Simulation summary

MoSSe on Mo0.25W0.75Te2; HSE06 with r²SCAN's spin-orbit shift; calculated lower sheet's gap: 1.22 eV; calculated upper sheet's gap: 1.94 eV
1L-WTeS/1L-WTe2; HSE06 with r²SCAN's spin-orbit shift; calculated lower sheet's gap: 1.14 eV; calculated upper sheet's gap: 1.65 eV
CdI2 on HfSSe; HSE06 with r²SCAN's spin-orbit shift; calculated lower sheet's gap: 1.41 eV; calculated upper sheet's gap: 3.12 eV
MoS2 on MoTeSe; HSE06 with r²SCAN's spin-orbit shift; calculated lower sheet's gap: 1.592 eV; calculated upper sheet's gap: 2.074 eV
1L-PtTeSe/1L-MoSSe; HSE06 with r²SCAN's spin-orbit shift; calculated lower sheet's gap: 1.94 eV; calculated upper sheet's gap: 1.13 eV
WTeSe on PbFI; HSE06 with r²SCAN's spin-orbit shift; calculated lower sheet's gap: 2.774 eV; calculated upper sheet's gap: 1.493 eV
1L-MoSeTe/1L-ZrSe2; HSE06 with r²SCAN's spin-orbit shift (remark: unreliable, as it has next to no gap); calculated lower sheet's gap: 1.08 eV; calculated upper sheet's gap: 1.59 eV